Computed values

| Formula | Symmetry | Functional | Result |
|---|---|---|---|
| KTeI3 | P1 | r²SCAN+rVV10 | n(K 3p) per atom summed over filled states 6.0; occupied K 3p band centre relative to the VBM -13.39 eV; n(Te 5s) per atom summed over filled states 2.0; occupied Te 5s band centre relative to the VBM -10.86 eV; n(Te 5p) per atom summed over filled states 3.7; n(I 5p) per atom summed over filled states 5.3 |
| NpTeO6 | R-3 | DFT-r2SCAN | n(Np 6d) per atom summed over filled states 1.6; occupied Np 6d band centre relative to the VBM -3.48 eV; n(Np 5f) per atom summed over filled states 3.5; occupied Np 5f band centre relative to the VBM -1.55 eV; n(Te 5s) per atom summed over filled states 0.7; occupied Te 5s band centre relative to the VBM -9.59 eV |
| C17H11BCl2F2N2O2 | P-1 | r²SCAN+rVV10 | n(F 2p) per atom summed over filled states 5.5; occupied F 2p band centre relative to the VBM -4.72 eV |
| NaCl-type praseodymium monophosphide | - | r²SCAN+rVV10 | n(Pr 5d) per atom summed over filled states 2.0; n(P 3p) per atom summed over filled states 3.9; centre of gravity of the occupied P 3p states with respect to the Fermi energy -1.81 eV |
| C10H10Cd2N4O10 | P21/c | r²SCAN+rVV10 | n(N 2p) per atom summed over filled states 3.7; occupied N 2p band centre relative to the VBM -5.04 eV; n(H 1s) per atom summed over filled states 0.5; occupied H 1s band centre relative to the VBM -7.21 eV |
| RuPd2Pt2 | R-3m | DFT-r2SCAN | n(Ru 4d) per atom summed over filled states 7.1; centre of gravity of the occupied Ru 4d states with respect to the Fermi energy -3.10 eV; n(Pd 4d) per atom summed over filled states 9.3; centre of gravity of the occupied Pd 4d states with respect to the Fermi energy -2.59 eV; n(Pt 5d) per atom summed over filled states 8.8; centre of gravity of the occupied Pt 5d states with respect to the Fermi energy -3.85 eV |
| Nb2Co3Zn | P63/mmc | DFT-r2SCAN | n(Nb 4d) per atom summed over filled states 4.5; centre of gravity of the occupied Nb 4d states with respect to the Fermi energy -2.10 eV; n(Co 3d) per atom summed over filled states 7.7; centre of gravity of the occupied Co 3d states with respect to the Fermi energy -2.88 eV; n(Zn 3d) per atom summed over filled states 9.9; centre of gravity of the occupied Zn 3d states with respect to the Fermi energy -7.50 eV |
| CoSi4 | P3121 | DFT-r2SCAN | n(Co 3d) per atom summed over filled states 8.0; centre of gravity of the occupied Co 3d states with respect to the Fermi energy -2.86 eV; n(Si 3p) per atom summed over filled states 2.7; centre of gravity of the occupied Si 3p states with respect to the Fermi energy -4.93 eV |
| Fe5RhAl6 | Cmmm | DFT-r2SCAN | n(Fe 3d) per atom summed over filled states 6.9; centre of gravity of the occupied Fe 3d states with respect to the Fermi energy -2.32 eV; n(Rh 4d) per atom summed over filled states 8.5; centre of gravity of the occupied Rh 4d states with respect to the Fermi energy -3.38 eV; n(Al 3p) per atom summed over filled states 2.3; centre of gravity of the occupied Al 3p states with respect to the Fermi energy -4.19 eV |
| Ca2MgIn3 | Fmmm | DFT-r2SCAN | n(In 5s) per atom summed over filled states 1.3; centre of gravity of the occupied In 5s states with respect to the Fermi energy -5.74 eV; n(In 5p) per atom summed over filled states 2.9; centre of gravity of the occupied In 5p states with respect to the Fermi energy -2.18 eV |
| Ca2ZnGa3 | Cm | DFT-r2SCAN | n(Zn 3d) per atom summed over filled states 10; centre of gravity of the occupied Zn 3d states with respect to the Fermi energy -7.42 eV; n(Ga 4s) per atom summed over filled states 1.3; centre of gravity of the occupied Ga 4s states with respect to the Fermi energy -6.46 eV; n(Ga 4p) per atom summed over filled states 2.8; centre of gravity of the occupied Ga 4p states with respect to the Fermi energy -2.51 eV |
| La3Ag2In4 | C2/m | DFT-r2SCAN | n(In 5s) per atom summed over filled states 1.1; centre of gravity of the occupied In 5s states with respect to the Fermi energy -5.83 eV; n(In 5p) per atom summed over filled states 2.2; centre of gravity of the occupied In 5p states with respect to the Fermi energy -2.14 eV |